Calculated properties

- Cd3Ga2Si2As2P2S4 (space group #3): r2SCAN with the gap of HSE06, with independent particles extinction coefficient κ of the film at a wavelength of 633 nm 0.00, refractive index n of the film at 633 nm 2.89